Computed values

With r2SCAN, we obtain for rhombohedral Mg2LaNbO6 in R3, #146 a unit cell volume (hexagonal axes) of 359.5 Å³ and a number of atoms in the cell of 30.